Calculated properties

formula, space group, functional, conventional cell volume (24 atoms) [Å³], volume per atom [Å³]
KCsGeS3, C2/m, r2SCAN+rVV10, 726.0, 30.25